Simulation summary

When TiAsS [Immm] is calculated with r²SCAN, the bulk modulus is 109 GPa.

When CeCo4B4-type DyRh4B4 is calculated with r²SCAN, the mean on site force constant (Dy) is 107 N/m, the mean on site force constant (Rh) is 210 N/m and the mean on site force constant (B) is 145 N/m.

We ran r²SCAN on Hf4Mo [C2/m] and found that its energy of formation is 0.0 eV/atom.

We ran r2SCAN+rVV10 with HSE06 band edges on P63mc Ru7B3(11-20) on Pmc21 ScAlN2(010) [wurtzite (10-10)] (remark: this method failed a lab check: a barrier's change between two metals on one substrate) and found that its electron barrier is 2.26 eV and its hole barrier is 1.95 eV.

When Co2RuIr2 [P-3m1] is calculated with r²SCAN, the absorption of a small sphere in water (400 to 700 nm) is 7.5 μm²/μm³ and the absorption of a small sphere in water (700 to 1350 nm) is 2.1 μm²/μm³.

We ran r2SCAN+rVV10 on tetragonal CsAuBr3 perovskite and found that its lattice constant a is 7.677 Å and its lattice constant c is 11.260 Å. In experiments on CsAuBr3 (I4/mmm), a = 7.759, c = 11.308 Å (tetragonal distorted perovskite, powder X-ray diffraction).

When Sr3SnN [Cmmm] is calculated with r2SCAN+rVV10, the reflectance (450 nm) is 41 %, the reflectance (550 nm) is 37 %, the reflectance (633 nm) is 37 % and the reflectance (650 nm) is 36 %.

When LaV2O6(IO3) [Pbcm] is calculated with r²SCAN, the mean electron mass is 5.30 m_e.